First-principles data

We ran SCAN+rVV10 on ordered Sr<sub>0.75</sub>Ba<sub>0.25</sub>S (space group Cmmm) and found that its cell volume V is 458.2 Å³ and its number of atoms in the cell is 16.
We ran r2SCAN+rVV10 on ordered Sc<sub>0.5</sub>Ga<sub>0.5</sub>N (space group P3m1) and found that its volume of the conventional unit cell is 46.52 Å³ and its number of atoms in the cell is 4.
We ran r²SCAN on KMg<sub>2</sub>Cd<sub>2</sub>As<sub>3</sub> (space group R-3m) and found that its unit cell volume (hexagonal axes, 24 atoms) is 615.7 Å³ and its volume per atom is 25.66 Å³.
When Ca<sub>3</sub>Ga<sub>3</sub>TaSi<sub>2</sub>O<sub>14</sub> (catangasite) (space group P321) is calculated with r²SCAN, the unit cell volume (23 atoms) is 283.1 Å³.
We ran r²SCAN on BaCu<sub>2</sub>Ga<sub>2</sub> (space group C2/c) and found that its unit cell volume (Z = 4) is 433.2 Å³.
When BaNiS<sub>2</sub> (space group P4/nmm) is calculated with PBEsol, the unit-cell volume (Z = 2) is 166.3 Å³.
We ran r²SCAN on Cs<sub>2</sub>Rb<sub>6</sub>K<sub>6</sub>Si<sub>4</sub>Te<sub>3</sub>F<sub>24</sub> (space group I-4m2) and found that its unit cell volume is 2014 Å³ and its number of formula units Z is 2.
We ran r2SCAN+rVV10 on HgGa<sub>2</sub>S<sub>3</sub>Br<sub>2</sub> (space group Amm2) and found that its unit cell volume is 400.0 Å³ and its number of atoms in the cell is 16.
We ran PBE on Ta<sub>6</sub>InSn (space group Pm-3) and found that its volume of the conventional unit cell is 151.0 Å³ and its number of formula units Z is 1.
When Rb3EuO3 (space group C2/m) is calculated with r²SCAN, the volume of the conventional unit cell (Z = 4) is 677.6 Å³ and the volume per atom is 24.20 Å³.
When MoSiC<sub>2</sub> (space group R3m) is calculated with MACE-MPA-0 (machine-learned potential), the conventional cell volume (hexagonal axes) is 140.1 Å³, the number of formula units Z is 3 and the volume per atom is 11.68 Å³.
When NaPtPaSe<sub>3</sub> (space group Cmcm) is calculated with r²SCAN, the cell volume V is 574.8 Å³ and the number of formula units Z is 4.